With HSE06, we obtain for a substitutional Ti impurity at the Al site (Ti_Al) in B3 aluminum phosphide an emission bandwidth at room temperature for electron capture by a center of charge +1 of 0.28 eV. With HSE06, we obtain for a substitutional I impurity at the Te site (I_Te) in hexagonal molybdenum ditelluride an emission FWHM at room temperature for hole capture in charge state 0 of 0.23 eV. With r2SCAN with HSE06 band edges, we obtain for a substitutional Pm impurity at the Te site (Pm_Te) in Ge1 O6 Te2 (#14) (remark: further charges may be stable) an emission bandwidth at room temperature for electron capture by a center of charge 0 of 0.67 eV. Calculations on H vacancy in In(SeO3)(OH) (P-1) (site 2i at 0.16 0.24 0.39) with r2SCAN with HSE06 band edges yield an emission bandwidth at room temperature for electron capture by a center of charge 0 of 0.70 eV. With r2SCAN with HSE06 band edges, we obtain for a Sc vacancy (V_Sc) in CaSc2O4 (calcium scandate) (#63) (remark: further charges may be stable) an emission bandwidth at room temperature for electron capture by a center of charge -2 of 0.66 eV. Calculations on a S self-interstitial (S_i) in 6H-zinc sulphide (#186) with r2SCAN with HSE06 band edges yield an emission FWHM at room temperature for hole capture in charge state -2 of 0.43 eV. Calculations on Ge vacancy in GeS2 (I-42d) with r2SCAN with HSE06 band edges (remark: further charges may be stable) yield an emission FWHM at room temperature for hole capture in charge state -2 of 0.40 eV. With r2SCAN with HSE06 band edges, we obtain for a F vacancy (V_F) in F5 Rh1 Zn1 (#15) (at (0, 0.12, 0.25) on a 4e lattice site) an emission FWHM at room temperature for hole capture in charge state -1 of 0.46 eV. Calculations on a B self-interstitial (B_i) in H-lanthanum borate with r2SCAN with HSE06 band edges (remark: further charges may be stable) yield an emission bandwidth at room temperature for electron capture by a center of charge +2 of 0.93 eV. With r2SCAN with HSE06 band edges, we obtain for a substitutional Mn impurity at the Pb site (Mn_Pb) in Na4PbO4 (sodium orthoplumbate) (#2) (remark: further charges may be stable) an emission bandwidth at room temperature for electron capture by a center of charge +2 of 0.66 eV. With HSE06, we obtain for interstitial Li in ZrO2 (Pca21) (remark: further charges may be stable) an emission FWHM at room temperature for hole capture in charge state 0 of 0.66 eV. With r2SCAN with HSE06 band edges, we obtain for a F vacancy (V_F) in orthorhombic barium fluoride (#62) (on the 4c site with fractional coordinates (0.47, 0.25, 0.83)) an emission FWHM at room temperature for hole capture in charge state 0 of 0.61 eV. Calculations on a S vacancy (V_S) in Ag2 Al2 S1 Te3 (#5) with r2SCAN+rVV10 with HSE06 band edges yield an emission FWHM at room temperature for hole capture in charge state -1 of 0.25 eV. With r2SCAN with HSE06 band edges, we obtain for N on O's site in Ba8In8O19 (Cm) (site 4b at 0.22 0.11 0.26) an emission FWHM at room temperature for hole capture in charge state -1 of 0.50 eV. With r2SCAN+rVV10 with HSE06 band edges, we obtain for a P vacancy (V_P) in cadmium tin phosphide chalcopyrite an emission bandwidth at room temperature for electron capture by a center of charge +1 of 0.24 eV. Calculations on a substitutional Sn impurity at the Sb site (Sn_Sb) in orthorhombic antimony triselenide (on the 4c site with fractional coordinates (0.36, 0.25, 0.96)) with r2SCAN+rVV10 with HSE06 band edges (remark: further charges may be stable) yield an emission bandwidth at room temperature for electron capture by a center of charge 0 of 0.32 eV.